First-principles data

- HfFeRuAl (F-43m), 99Ru Mössbauer spectrum: r2SCAN meta-GGA isomer shift against Ru metal (Ru) -0.20 mm/s, quadrupole coupling (Ru) 0.01 mm/s, field gradient Vzz (Ru) 0.077 ×10²¹ V/m², field gradient's asymmetry (Ru) 0.00
- Ta₄RuC₂ (Cmcm, orthorhombic), Mössbauer hyperfine parameters of 99Ru: r2SCAN meta-GGA isomer shift against Ru metal (Ru) 0.18 mm/s, quadrupole coupling (Ru) 0.66 mm/s, field gradient Vzz (Ru) 8.57 ×10²¹ V/m², field gradient's asymmetry (Ru) 0.84